Computed values

Calculations on Cu2Ga3 in C2/c with r²SCAN yield an atomic volume of 15 Å3/atom.
Calculations on a CsCl-type VTc(111)/rhombohedral NiBr2(0001) junction with r2SCAN+rVV10 yield a d_min (film–substrate) of 2.53 Å and an interface dipole Δ of -0.78 eV.
With r²SCAN, we obtain for Hf5Fe4Co in No. 123 an avg. Bader vol. (Hf) of 13.9 Å^3, an avg. Bader vol. (Fe) of 17.1 Å^3 and an avg. Bader vol. (Co) of 17.3 Å^3.
With HSE06+SOC, we obtain for electrons in Ag2Al2TeS3 in C2 a S (900 K, doping 1e+18 cm⁻³) of -450 uV/K, a S (900 K, doping 1e+19 cm⁻³) of -257 uV/K and a S (900 K, doping 1e+20 cm⁻³) of -99 uV/K.
Calculations on L12 VCo3 (+2.4% (001) biaxial strain) with MS2 yield an average DOS within approximately ±0.2 eV of the Fermi level of 0.549 states/eV per atom and a Fermi velocity averaged over the Fermi surface of 3.088 10⁵ m/s.
Calculations on paranatrolite (Na2Al2Si3O10·3H2O) with r²SCAN yield a mh* along a of 2.0 mₑ and an out-of-plane hole effective mass (⊥ ab) of 33 mₑ.
With r²SCAN, we obtain for Fr2SeF6 in No. 164 an energy separation between the two highest valence bands of 2.11 eV.
Calculations on BeP2 in No. 122 with HSE06 yield a calculated energy band gap of 1.8 eV.
Calculations on Sc4AsSe2S in P2/m with r²SCAN yield a calculated energy band gap of 0.0 eV.
Calculations on Bi2O2(TeO3) in No. 39 with r2SCAN+rVV10 yield a constant-volume specific heat (Cv, 298 K) of 0.263 J/g·K.
With r²SCAN, we obtain for Ru3Be on amorphous Al2O3 (remark: a learned potential made the glass) a vacuum work function of the separated metal slab of 4.493 eV and an ideal work of separation with unrelaxed surfaces of 1.938 J m⁻².
Calculations on Y2ScZn2 in No. 127 with r²SCAN (remark: metallic, and in good metals electrons carry most of the heat) yield a Pugh's ratio B/G of 2.09, a speed of longitudinal sound waves of 4.59 km s⁻¹, a shear wave velocity of 2.48 km s⁻¹, a vm of 2.77 km s⁻¹, a θ_Debye of 287 K and a minimal lattice thermal conductivity (k_min) of 0.64 W m-1 K-1.
With r²SCAN, we obtain for AgPdO3 in No. 65 an ε2^inter(3 eV) of 9.7 and an ε2^inter(5 eV) of 4.8.
With r²SCAN, we obtain for MgCdZn2Te4 in No. 160 an E_f of -0.7 eV per atom.
Calculations on Cu2CoMn3(PO4)6 in P1 with r2SCAN+U yield a valence band effective density of states Nv at 300 K of 1.8e+20 cm^-3, a spacing between the uppermost valence band and the next one of like spin of 0.21 eV and an energy spacing ΔE between the α- and β-spin valence-band tops of 0.69 eV.
With r2SCAN+D3(BJ), we obtain for FrLuTe2 in No. 194 a static dielectric constant of 12.